Computed values

[r2SCAN+rVV10] MoNi₂P₃Zn in Pm: net moment = 0.00 μB/formula unit
[r2SCAN meta-GGA] Re2OsCu in Cmcm: net moment = 0.00 μB/formula unit
[r2SCAN meta-GGA] Mn₂Pd₂Rh in Cmmm (remark: the magnetic order is undecided): total spin moment = 4.41 μB per formula unit
[r2SCAN meta-GGA] BaCrNa₂O₅ in I4/mcm (remark: the magnetic order is undecided): magnetic moment = 0.00 μB per formula unit
[r2SCAN+U] BaO₃V in Cm: total magnetic moment = 1.0 μB per formula unit
[r2SCAN meta-GGA] BaEu2TiO5 in Immm: net moment per formula unit = 14.00 μB
[r2SCAN meta-GGA] W2Ge3Si in P-4m2: net magnetic moment per formula unit = 0.00 μB
[r2SCAN+U] Nb₄O₁₂SrV in P1: net magnetic moment = 0.00 μB/formula unit